Computed values

## Na4BeAlSi4O12Cl (I-4), at 600 K
DFT-r2SCAN results
κ_L,a: 2.1 W/m·K
κ_L,b: 2.1 W/m·K
κ_L,c: 1.9 W/m·K

## TaCu5Au4 (P4/mmm)
DFT-r2SCAN results
imaginary part of the interband dielectric function at 0.5 eV: 98
imaginary part of the interband dielectric function at 0.75 eV: 66
imaginary part of the interband dielectric function at 1 eV: 40
imaginary part of the interband dielectric function at 1.25 eV: 33
imaginary part of the interband dielectric function at 1.5 eV: 22
imaginary part of the interband dielectric function at 2 eV: 17